Simulation summary

When PdBe2 (P63/mmc) (spin-orbit: if heavy) is calculated with isotropic Eliashberg theory in r2SCAN, the superconducting critical temperature Tc (isotropic Migdal–Eliashberg, r2SCAN, with any spin–orbit coupling correction) is 0.2 K. We ran isotropic Eliashberg theory in r2SCAN on CuSe2 (Pa-3) and found that its superconducting critical temperature Tc (isotropic Migdal–Eliashberg, r2SCAN, with any spin–orbit coupling correction) is 2.0 K.